Computed values

## BiAg$_2$LaO$_2$Se$_2$ [P4mm, tetragonal], holes
r2SCAN with spin–orbit coupling results
remark: The undoped crystal's own electrons and holes change the coefficient by 10 μV/K or more up to 10¹⁸ per cm³ at 600 K and up to 10²⁰ at 900 K, and the second set's often at heavier doping and lower temperature too. Those values, of which some even have their sign reversed, hang on the gap, and on giving electrons and holes the same relaxation time. r2SCAN usually makes a gap too narrow. HSE06 gives these bands a gap of 0.92 eV
thermopower at 600 K for a doping level of 1e+18 cm⁻³: 254 uV/K
thermopower at 600 K for a doping level of 1e+19 cm⁻³: 531 uV/K
thermopower at 600 K for a doping level of 1e+20 cm⁻³: 343 uV/K
thermopower at 600 K for a doping level of 1e+21 cm⁻³: 154 uV/K